{"compound": "Lu3ScC3", "space_group": "Cc", "method": "PET-OMat-S (machine-learned potential)", "volume [Å³ per atom]": 15.5}
{"compound": "CaCu4Zn4", "space_group": "I4/m", "system": "(101)-oriented surface, 3.8 Å thick layer", "method": "HSE03", "remark": "doubtful: it includes the strain energy of another functional's geometry", "E_surf [J/m2]": 0.96}
{"compound": "Y5CoZn4", "space_group": "P4/mmm", "method": "r2SCAN", "volume [Å³ per atom]": 22.1}
{"compound": "Dy2CuGe4O12", "space_group": "P-1", "method": "r2SCAN+U", "remark": "4f levels left out", "energy above hull (E_hull) [meV per atom]": 18, "mass density [g/cm³]": 5.78, "μ_net without 4f moments [μB per formula unit]": 1}
{"compound": "LaPdPtSb2", "space_group": "P4/nmm", "method": "r2SCAN", "La 5d orbital occupancy per atom": 2.1, "barycentre of the filled part of the La 5d band referenced to the Fermi energy [eV]": -2.59, "La 4f orbital occupancy per atom": 0.2, "barycentre of the filled part of the La 4f band referenced to the Fermi energy [eV]": -1.73, "Pd 4d orbital occupancy per atom": 9.4, "barycentre of the filled part of the Pd 4d band referenced to the Fermi energy [eV]": -3.24}
{"compound": "SrNdAuTe3", "space_group": "Cmcm", "method": "r2SCAN+rVV10 shifted to the HSE06 gap", "real part of the refractive index for E ∥ a at 589 nm": 3.53, "index of refraction for b-polarized light (589 nm)": 3.55, "refractive index for 589 nm light polarised parallel to the c-axis": 3.60}
{"compound": "TiOF (titanium(III) oxyfluoride)", "space_group": "P2_1/c", "method": "r2SCAN+rVV10", "remark": "the magnetic order is undecided", "net spin moment [Bohr magnetons per atom]": 0.33}
{"compound": "MgHf2Zn6", "space_group": "P6/mmm", "method": "r2SCAN", "ε′(633 nm)": -2.5, "ε2 at 633 nm": 21}
{"compound": "KPbP", "space_group": "P6_3mc", "system": "(11-20)-oriented surface, 8.3 Å thick layer", "method": "HISS", "calculated Eg (direct) [eV]": 1.032}
{"compound": "NaHg2UCl6", "space_group": "Fm-3m", "method": "HSE06", "size of the largest magnetic moment inside any uranium atomic sphere [μB]": 1.07}
{"compound": "Sr2AgZn3", "space_group": "Cm", "method": "r2SCAN", "unscreened Drude plasma energy [eV]": 3.58, "smallest principal value of unscreened ħω_p [eV]": 3.18, "lowest plasmon excitation energy [eV]": 10.47, "quasi-static Q_LSPR (−ε1/ε2) at 633 nm": 0.51, "solar absorptance of an opaque sample [%]": 34, "T_vis of a 10 nm film [%]": 28}
{"compound": "Yb2Ag7", "space_group": "Cmcm", "method": "r2SCAN", "Yb 5d PDOS at EF (states/eV/Yb atom)": 0.60, "Yb 4f PDOS at EF (states/eV/Yb atom)": 1.11, "Ag 4d PDOS at EF (states/eV/Ag atom)": 0.036}
{"compound": "C14H18Br2N2S2", "space_group": "P-1", "method": "HSE06", "calculated E_gap [eV]": 3.00}
{"compound": "La2Rh2Ga", "space_group": "C2/c", "method": "r2SCAN", "Vzz at the Ga nucleus [×10²¹ V/m²]": -4.41, "electric field gradient asymmetry η at the gallium nucleus": 0.22, "abs(CQ) for Ga [MHz]": 18.2, "frequency of the uppermost Ga NQR line [MHz]": 9.18}
{"compound": "ScPSe3S", "space_group": "P-1", "method": "r2SCAN + SOC", "band gap Eg including spin-orbit coupling (r2SCAN) [eV]": 1.46}
{"compound": "C10H8N2O7P2Sn3", "space_group": "P-1", "method": "r2SCAN+rVV10 shifted to the HSE06 gap", "long-wavelength refractive index": 1.91, "ε∞": 3.66, "refractive index at 589 nm": 1.99, "optical anisotropy Δn in the long-wavelength limit": 0.096, "birefringence value (Δn) at λ = 589 nm": 0.117, "Vd": 13}
{"compound": "YPS", "space_group": "Pnma", "method": "r2SCAN", "abs(CQ) for S [MHz]": 3.14, "frequency of the uppermost S NQR line [MHz]": 1.57}
{"compound": "Tl6TeS2", "space_group": "P31m", "method": "r2SCAN+rVV10", "calculated E_gap [eV]": 1.07}
{"compound": "ScTa5C5", "space_group": "C2/m", "method": "r2SCAN", "remark": "metallic, and in good metals electrons carry most of the heat", "bulk modulus divided by modulus of rigidity": 1.57, "longitudinal speed of sound [km s⁻¹]": 6.39, "vt [km s⁻¹]": 3.75, "Debye sound velocity vD [km s⁻¹]": 4.16, "θ_Debye [K]": 540, "minimum lattice contribution to the thermal conductivity [W/(m·K)]": 1.5}
{"compound": "Rh5Zn2SnB2", "space_group": "P4/mbm", "method": "r2SCAN", "D(EF) with spin-orbit interaction [per eV per atom]": 0.23}
{"compound": "Y2ScIn3Te6", "space_group": "C2/m", "system": "holes", "method": "HSE06 + SOC", "maximum power factor divided by relaxation time at room temperature [×10¹⁰ W/(m K² s)]": 1.1, "maximum power factor divided by relaxation time at 600 K [×10¹⁰ W/(m K² s)]": 3.2, "maximum power factor divided by relaxation time at 900 K [×10¹⁰ W/(m K² s)]": 5.9}
{"compound": "Al4CO4", "space_group": "Cmc21", "system": "-0.5% uniaxial strain along [100]", "method": "r2SCANh", "calculated Eg (direct) [eV]": 5.207, "median photon energy hν for optical transitions [eV]": 10.57}
{"compound": "Ni3V2S8", "space_group": "Pbam", "method": "r2SCAN shifted to the HSE06 gap", "calculated absorption onset relative to the band gap [eV]": 0.15, "photon energy at which the direct absorption coefficient reaches 10 μm⁻¹ [eV]": 1.05, "direct optical absorption coefficient α at λ = 589 nm [per μm]": 33, "photovoltaic efficiency limit of a 0.5 μm film from direct optical transitions [%]": 25.2}
{"compound": "hexagonal InGaO3", "space_group": "P63/mmc", "system": "+2.25% shear strain between [0001] and [11-20]", "method": "PBEsol", "min. optical phonon freq. at Γ (imag. as negative) [1/cm]": 82.53, "ε∞ (isotropic average)": 4.609, "n∞ (orientational average)": 2.147}